- AlGaSeS, 2D sheet, bilayer, parallel stacking, Se over Se: PET-MAD-S 1.6+D3(BJ) (machine-learned potential) binding energy of the two layers 0.302 J/m²
- BSe, 2D sheet, two monolayers stacked with a 180° twist, selenium over hollow sites: r2SCAN+rVV10 binding energy of the two layers 0.255 J/m²